We ran PBEsol+DMFT on intermetallic Rh$_{3}$PdGa$_{2}$ [P2/m] and found that its Sommerfeld constant is 10.284 mJ/(mol K²).
We ran PBEsol+DMFT on intermetallic Pt$_{2}$Rh$_{2}$CuAl$_{3}$ [Pmm2] (periodic 2/2 multilayer) and found that its Sommerfeld constant is 5.144 mJ/(mol K²).
We ran PBEsol+DMFT on a sheet of cobalt(II) selenide (CoSe) (two stacked monolayers, same orientation, selenium over hollow sites) and found that its Sommerfeld constant is 6.322 mJ/(mol K²).
We ran PBEsol+DMFT on RuCoCuAl [F-43m] and found that its Sommerfeld constant is 24.316 mJ/(mol K²).
When TaV$_{4}$S$_{8}$ (tantalum vanadium sulfide) [C2/m] is calculated with PBEsol+DMFT, the Sommerfeld constant is 125.42 mJ/(mol K²).
When intermetallic Zr$_{4}$Ir$_{2}$Co [R$\bar{3}$m] (-1% biaxial strain parallel to (0001)) is calculated with PBEsol+DMFT, the Sommerfeld constant is 22.253 mJ/(mol K²).
When intermetallic Cu$_{2}$PtNi [Pmmm] (with the lattice vectors of Ru$_{2}$PtNi) is calculated with PBEsol+DMFT, the Sommerfeld constant is 15.632 mJ/(mol K²).
We ran PBEsol+DMFT on cobalt distannide (CoSn2) [I4/mcm] (-3% [110] uniaxial strain) and found that its Sommerfeld constant is 5.058 mJ/(mol K²).
We ran PBEsol+DMFT on Nb2SiC [P63/mmc] (+1% biaxial strain in the (0001) plane) and found that its Sommerfeld constant is 3.344 mJ/(mol K²).
When LuNi$_{6}$Se$_{8}$ (lutetium nickel selenide) [Fm$\bar{3}$m] is calculated with PBEsol+DMFT, the Sommerfeld constant is 36.16 mJ/(mol K²).
When intermetallic Ni$_{2}$Co$_{4}$Al$_{3}$ [P$\bar{3}$m1] (with the lattice vectors of Ti$_{2}$Co$_{4}$Al$_{3}$) is calculated with PBEsol+DMFT, the Sommerfeld constant is 96.75 mJ/(mol K²).
We ran PBEsol+DMFT on the (11$\bar{2}$0) surface plane of intermetallic CoAg$_{3}$Al$_{3}$ [R3m] (d$_{slab}$ = 4.3 Å) and found that its Sommerfeld constant is 45.906 mJ/(mol K²).